Simulation summary

Ta₂C(011̄1) on top of ScNiSb(110)
functional: r2SCAN+rVV10 with HSE06 band edges
remark: this method failed a lab check: a barrier's change between two metals on one substrate
φBn: 0.30 eV
φBp: 0.06 eV

Rb₂SiSb₂ [Ibam]
functional: HSE06
calculated Eg^dir: 1.433 eV

intermetallic La₄Ir₂In₅ [P2/m]
functional: r2SCAN
elastic stiffness C11: 102 GPa
elastic stiffness C12: 41.5 GPa
elastic stiffness C13: 44.9 GPa
elastic stiffness C22: 80.7 GPa
elastic stiffness C23: 53.6 GPa
elastic stiffness C33: 94.6 GPa

Ga2Al5P4Bi3 [R3m]
functional: PBEsol
lowest zone-center optical phonon frequency (negative if imaginary): 22.68 1/cm

Zn₈(SeO₅)(SeO₄)₇(11̄1) [P1]
functional: r2SCAN
E_surf: 0.36 J/m²

La3CuGaSe7 [P63]
functional: r2SCAN+rVV10
principal component of the electric field gradient at the lanthanum site: 6.80 ×10²¹ V/m²
asymmetry parameter of the electric field gradient at La: 0.85
magnitude of the La quadrupole coupling constant: 33.9 MHz
highest NQR transition frequency for La: 6.69 MHz
principal component of the electric field gradient at the copper site: 3.95 ×10²¹ V/m²
asymmetry parameter of the electric field gradient at Cu: 0.00

LaGaOSe₂ [Pca2₁]
functional: r2SCAN
vibrational free energy at 50 K: 34 meV per atom
vibrational free energy at 100 K: 30 meV per atom
vibrational free energy at 200 K: 11 meV per atom
vibrational free energy at 298 K: -18 meV per atom
vibrational free energy at 600 K: -150 meV per atom
vibrational free energy at 1000 K: -384 meV per atom

FeRu2Ir6 [C2/m]
functional: r2SCAN
largest on-site spin moment (sphere-integrated): 3.08 μB

SrSiTaVO₈ [P3]
functional: r2SCAN
calculated Eg^dir: 3.452 eV

CaCo(SeO4)2 [R-3]
functional: r2SCAN+U shifted to the HSE06 gap
no(589 nm): 1.91
RI at 589 nm (along c): 1.85

CaMgPO4F [C2/c]
functional: r2SCAN+D4
lowest zone-center optical phonon frequency (negative if imaginary): 41.23 1/cm
ε∞ (isotropic average): 2.630
directionally averaged long-wavelength refractive index: 1.622
experiment: refractive index = 1.594 (isokite, at 589 nm, monoclinic)

hafnium manganese silicide (Hf₆MnSi₂) [P6̄2m]
functional: r2SCAN
mean-field critical temperature: 462 K
ΘCW: 462 K
width of the magnon spectrum: 180 meV

lanthanum iridium silicide (La₂Ir₂Si) [C2/c]
functional: r2SCAN
ΔHf: -0.92 eV atom⁻¹

NiIBr [P6₃mc]
functional: r2SCAN+U+rVV10
effective mass of holes in the a–b plane: 0.87 m₀

lanthanum scandium aluminum oxide (La₂ScAlO₆) [P2₁/c], substitutional magnesium on the aluminum site (MgAl)
functional: HSE06
(-1/+1) charge transition level above the VBM: 0.49 eV
(-1/+1) charge transition level below the CBM: 5.42 eV

calcium bismuth gallium oxide (CaBiGaO₄) [Cmcm]
functional: r2SCAN
electron DOS mass mde: 0.89 m₀
effective DOS Nc (T = 300 K): 2.1e+19 cm⁻³
CB1–CB2 separation: 0.73 eV
hole mass: 0.96 m₀
m*_DOS,h: 3.8 m₀
valence-band effective DOS at 300 K: 1.8e+20 cm⁻³

intermetallic Fe₃RhPt₄ [Pmma]
functional: r2SCAN + SOC
magnetic anisotropy constant K: 4.99 MJ/m³
magnetocrystalline energy: 1.2 meV per magnetic atom
magnetocrystalline anisotropy field μ₀H_A: 10 T
magnetic hardness parameter: 2.09
theoretical limit of the magnetic energy product (BH)_max: 287 kJ/m³
magnetic polarization J (spin only): 1.20 T

rubidium potassium magnesium fluoride (Rb₃KMg₂F₉) [P3̄m1]
functional: r2SCAN
magnetic moment: 0.07 Bohr magnetons per atom

ScIr₂ on top of SiGe(001)
functional: r2SCAN with HSE06 band edges
remark: this method failed its lab check
φBn: 0.49 eV
φBp: 0.54 eV

ruthenium beryllium oxide (Ru₉Be₃O₄) [P3m1]
functional: r2SCAN
ΔHf: -1.15 eV atom⁻¹

intermetallic Nb₂MoIn [P4/mmm]
functional: r2SCAN
bulk resistivity times mean free path along the axis where the product is largest: 17.2 ×10⁻¹⁶ Ω m²

Ca₂LaCu₂Zn₂Si₄ [Immm]
functional: r2SCAN
average volume per atom: 19.3 Å3/atom

rubidium chlorate [R3m]
functional: r2SCAN
electron DOS mass mde: 2.2 m₀
effective DOS Nc (T = 300 K): 8.2e+19 cm⁻³
CB1–CB2 separation: 0.00 eV
hole mass: 3.9 m₀
m*_DOS,h: 4.1 m₀
valence-band effective DOS at 300 K: 2.1e+20 cm⁻³

magnesium nickel phosphide (MgNi₃P₂) [C2/m]
functional: r2SCAN
electronic DOS at the Fermi energy: 0.43 per eV per atom